## Li8TeSe3O16 (P2)
DFT-HSE06 results
cell volume (Z = 1): 277.4 Å³
volume per atom: 9.909 Å³

## C15 ZrZn2 (Fd-3m)
r²SCAN0 results
cell volume (Z = 8): 400.8 Å³

## TaW3Se6Te2 (P-6m2)
rev-vdW-DF2 results
cell volume (12 atoms): 262.7 Å³

## SrAl2Te4 (I422)
DFT-r2SCAN results
cell volume (14 atoms): 474.6 Å³

## K2PuTiTe4 (P2/m)
r²SCAN+rVV10 results
cell volume: 268.5 Å³
number of atoms in the cell: 8

## ordered Cs0.5Na0.5Au (P4/mmm)
MACE-MPA-0 (machine-learned potential) results
cell volume: 127.7 Å³
number of atoms in the cell: 4

## PdAu2InSb (P3m1)
HISS results
remark: doubtful: it relaxed to a cell whose proportions differ from the given one's by over 8%
cell volume: 102.8 Å³
number of formula units Z: 1
volume per atom: 20.56 Å³

## Nb6InAl (F4132)
DFT-r2SCAN results
cell volume: 1161 Å³
number of formula units Z: 8